Task: estimate the the Boltzmann equation for a metal (r2SCAN, scaled by Ziman's formula, with PBEsol's spin-orbit correction) result for rhombohedral TaNb<sub>2</sub>C<sub>2</sub> (R-3m, rhombohedral).
Answer: phonon contribution to the resistivity at 77 K from Ziman's formula with the r2SCAN functional and any spin-orbit coupling (SOC) correction 1.66 μΩ·cm